Calculated properties

| Crystal | Space group | Case | Functional | Bulk modulus [GPa] | observed |
|---|---|---|---|---|---|
| rock salt SnTe | Fm-3m | - | vdW-DF2 | 32 | bulk modulus 43.5 GPa (cubic, 300 K) |
| AuPtTaMg | P4mm | (3+3) SL | DFT (r2SCAN) | 155 | - |
| In<sub>3</sub>Zn<sub>8</sub>Ca<sub>3</sub> | Immm | - | DFT (r2SCAN) | 58 | - |
| YLaTe<sub>2</sub> | R3m | - | r2SCAN+rVV10 | 62 | - |
| BiZnNa | P6<sub>3</sub>mc | - | DFT-PBEsol | 39 | - |
| BiSc4Te3 | I4/mmm | - | r2SCAN+rVV10 | 69 | - |
| PbIn<sub>2</sub>Au<sub>2</sub>Sb | R3m | - | SevenNet-l3i5 (machine-learned potential) | 46 | - |
| SmNaP<sub>4</sub>O<sub>12</sub> | P2<sub>1</sub>/c | - | DFT (r2SCAN) | 53 | - |
| Ir<sub>4</sub>Na<sub>3</sub>Ge<sub>4</sub> | I-43m | - | DFT (r2SCAN) | 118 | - |
| Fe4Ga2O9 | C2/m | - | r2SCAN+U | 169 | - |
| In<sub>4</sub>As<sub>3</sub>P | P-43m | - | r2SCAN+rVV10 | 63 | - |
| Mg<sub>2</sub>Ca<sub>7</sub>N<sub>6</sub> | C2/m | - | r2SCAN+U | 82 | - |